Calculated properties

Task: estimate the PBEsol result for Nb3Cu2 [I4/mmm].
Answer: density of states N(E) averaged over approximately EF ± 0.2 eV 0.627 states/eV per atom, GH 62.58 GPa, Young's modulus (Voigt–Reuss–Hill average) 168.0 GPa, stiffness matrix element C11 245.2 GPa, stiffness matrix element C12 154.8 GPa and stiffness matrix element C13 125.2 GPa

Task: estimate the r²SCAN result for a (11-20)-oriented La2IrAg surface [R-3m, rhombohedral] (8.4 Å film).
Answer: density of states N(E) averaged over approximately EF ± 0.2 eV 0.532 states/eV per atom